Simulation summary

compound; space group; system; experimental value; method; remark; result
V3FePd12; #123; -; -; DFT (r2SCAN); -; "formation energy relative to the convex hull 3 meV/atom; atomisation energy per atom 4.49 eV per atom; N(E_F) 0.50 per eV per atom; γ_band 19.0 mJ/(mol K²); calculated density 10.61 g/cm^3"
La5Ir2Sb; #140; -; -; DFT (r2SCAN); -; "formation energy relative to the convex hull 23 meV/atom; atomisation energy per atom 5.45 eV per atom; N(E_F) 0.78 per eV per atom; γ_band 14.64 mJ/(mol K²); calculated density 8.55 g/cm^3; formation energy per atom including spin-orbit coupling -0.885 eV per atom"
Y4S5; #87; -; -; r2SCAN+rVV10, harmonic; -; "edge wavenumber ratio ν_high/ν_low for the first gap in the r2SCAN lattice vibration spectrum (1 in the absence of a gap) 1.27; vibrational zero-point energy at the r²SCAN level 37.6 meV/atom; DFT (r2SCAN) vibrational entropy at T = 298 K 261.9 J/(mol K)"
ZrVMo; Imma; -; -; r2SCAN, harmonic, at constant volume; -; C_v (r2SCAN, harmonic, T = 298 K) 69.9 J/(mol K)
Bi5Cu4S10; #12; -; density 6.39 g/cm³ (single crystal, X-ray density, X-ray diffraction); DFT (r2SCAN); -; "formation energy relative to the convex hull 7 meV/atom; atomisation energy per atom 3.34 eV per atom; N(E_F) 0.38 per eV per atom; γ_band 16.9 mJ/(mol K²); calculated density 6.43 g/cm^3; formation energy per atom including spin-orbit coupling -0.291 eV per atom"
TiCo4Ir3; #139; under 9 GPa; -; PBEsol+DMFT; -; electronic specific heat coefficient 90.24 mJ/(mol K²)
SrAs2S4; #1; -; -; r2SCAN+rVV10; -; "vibrational entropy at 50 K 35.0 J/(mol K); vibrational entropy at 100 K 89.6 J/(mol K); vibrational entropy at 200 K 177.8 J/(mol K); vibrational entropy at 298 K 239.4 J/(mol K); vibrational entropy at 600 K 355.6 J/(mol K); vibrational entropy at 1000 K 443.8 J/(mol K)"
IrRhAl2; Fm-3m; (110) surface, 4.2 Å film; -; PBEsol+DMFT; -; electronic specific heat coefficient 5.896 mJ/(mol K²)
Co2PtS4; Fd-3m; -; -; DFT (r2SCAN); -; "molar heat capacity at constant volume at 50 K 25.9 J/(mol K); molar heat capacity at constant volume at 100 K 72.1 J/(mol K); molar heat capacity at constant volume at 200 K 130.9 J/(mol K); molar heat capacity at constant volume at 298 K 152.6 J/(mol K); molar heat capacity at constant volume at 600 K 168.7 J/(mol K); molar heat capacity at constant volume at 1000 K 172.2 J/(mol K)"
La5Sn2Se2; #64; -; -; r2SCAN+rVV10; -; "formation energy relative to the convex hull 104 meV/atom; atomisation energy per atom 5.13 eV per atom; N(E_F) 0.65 per eV per atom; γ_band 13.86 mJ/(mol K²); calculated density 6.71 g/cm^3; formation energy per atom including spin-orbit coupling -1.408 eV per atom"
yavapaiite (ferric potassium sulfate) (KFe(SO4)2); -; -; -; r2SCAN+U; -; "vibrational entropy at 50 K 24 J/(mol K); vibrational entropy at 100 K 72 J/(mol K); vibrational entropy at 200 K 160 J/(mol K); vibrational entropy at 298 K 230 J/(mol K); vibrational entropy at 600 K 391 J/(mol K); vibrational entropy at 1000 K 529 J/(mol K)"
SrMg2In4Al; R-3m; -; -; DFT (r2SCAN); -; "formation energy relative to the convex hull 129 meV/atom; atomisation energy per atom 2.48 eV per atom; N(E_F) 0.40 per eV per atom; γ_band 7.52 mJ/(mol K²); calculated density 5.00 g/cm^3"
Ba3Sr2Ca3; #71; -; -; DFT (r2SCAN); -; "formation energy relative to the convex hull 19 meV/atom; atomisation energy per atom 1.99 eV per atom; N(E_F) 0.54 per eV per atom; γ_band 10.16 mJ/(mol K²); calculated density 2.67 g/cm^3"
PdPt5P; #123; -; -; DFT (r2SCAN); -; "formation energy relative to the convex hull 23 meV/atom; atomisation energy per atom 5.35 eV per atom; N(E_F) 0.74 per eV per atom; γ_band 12.18 mJ/(mol K²); calculated density 17.31 g/cm^3; formation energy per atom including spin-orbit coupling -0.208 eV per atom"
ScMgNiCu; F-43m; -; -; DFT (r2SCAN); -; "formation energy relative to the convex hull 60 meV/atom; atomisation energy per atom 3.81 eV per atom; N(E_F) 0.62 per eV per atom; γ_band 5.84 mJ/(mol K²); calculated density 5.19 g/cm^3"
MgMnAu2; #225; -; -; DFT (r2SCAN); -; "formation energy relative to the convex hull 23 meV/atom; atomisation energy per atom 3.40 eV per atom; N(E_F) 0.35 per eV per atom; γ_band 3.36 mJ/(mol K²); calculated density 11.6 g/cm^3; formation energy per atom including spin-orbit coupling -0.468 eV per atom"
Nb3Fe5Co3Al; P3m1; -; -; DFT (r2SCAN); -; "formation energy relative to the convex hull 118 meV/atom; atomisation energy per atom 5.13 eV per atom; N(E_F) 0.95 per eV per atom; γ_band 26.8 mJ/(mol K²); calculated density 8.05 g/cm^3"
NbCuGe; #129; -; -; DFT (r2SCAN); -; "formation energy relative to the convex hull 0.0 meV/atom; atomisation energy per atom 5.08 eV per atom; N(E_F) 0.18 per eV per atom; γ_band 1.26 mJ/(mol K²); calculated density 8.61 g/cm^3"
NiRu2; #63; -; -; DFT (r2SCAN); -; "formation energy relative to the convex hull 68 meV/atom; atomisation energy per atom 5.68 eV per atom; N(E_F) 1.12 per eV per atom; γ_band 7.89 mJ/(mol K²); calculated density 11.54 g/cm^3"
Sc3GeSe2; Immm; -; -; DFT (r2SCAN); -; "vibrational entropy at 50 K 12.6 J/(mol K); vibrational entropy at 100 K 55.2 J/(mol K); vibrational entropy at 200 K 133.8 J/(mol K); vibrational entropy at 298 K 187.8 J/(mol K); vibrational entropy at 600 K 288.6 J/(mol K); vibrational entropy at 1000 K 364.8 J/(mol K)"
La2Pt4ZnAl3; P-4m2; -; -; DFT (r2SCAN); -; "formation energy relative to the convex hull 15 meV/atom; atomisation energy per atom 5.40 eV per atom; N(E_F) 0.74 per eV per atom; γ_band 17.5 mJ/(mol K²); calculated density 10.26 g/cm^3; formation energy per atom including spin-orbit coupling -1.100 eV per atom"
amorphous Ni–Zr–Ti alloy (64 at.% Ni, 19 at.% Zr and 17 at.% Ti); -; -; -; DFT (r2SCAN); "a learned potential made the glass; some cells are partly ordered"; "N(E_F) 0.76 per eV per atom; Sommerfeld constant from the bare density of states 2.2 ×10⁻⁴ k_B/K per atom"
Ni3N; P6322; -1.2% biaxial strain in the (10-10) plane; -; PBEsol+DMFT; -; electronic specific heat coefficient 7.692 mJ/(mol K²)
Ba4Y2Cu5PdO14; #47; -; -; DFT (r2SCAN); -; "formation energy relative to the convex hull 17 meV/atom; atomisation energy per atom 5.11 eV per atom; N(E_F) 0.23 per eV per atom; γ_band 14.0 mJ/(mol K²); calculated density 6.55 g/cm^3"